First-principles data

amorphous O$_{0.75}$W$_{0.25}$, Co dopant on a W site (CoW), mean across sites / HSE (remark: this method missed its lab check; a learned potential made the glass) / vertical trap level above the valence band edge for q = -3 → -4 3.81 eV / vertical CTL (-3 → -4) depth from the CBM -0.02 eV / vertical trap level above the valence band edge for q = -4 → -3 1.42 eV / vertical CTL (-4 → -3) depth from the CBM 2.38 eV